Simulation summary

formula; space group; case; functional; result
ScIrCo2; P4/mmm; constrained to the ScIrRh2 lattice; v2-sregTM; "density of states within about 0.2 eV of the Fermi level 0.865 states/eV per atom; mean Fermi velocity 3.131 10⁵ m/s; spin polarisation near the Fermi level -55.64 %; largest spin moment on one atom 1.712 μB"
Sc3Te4; R3m; -; r²SCAN+rVV10; computed layer band gap 0.00 eV